lanthanum tantalum nitride LaTaN3 in #8 / r2SCAN / bulk/shear modulus ratio 1.81 / speed of sound (longitudinal) 5.11 km s⁻¹ / v_t 2.88 km s⁻¹ / average speed of sound 3.20 km s⁻¹ / Θ_D 399 K / minimum lattice contribution to the thermal conductivity 1.1 W/(m·K)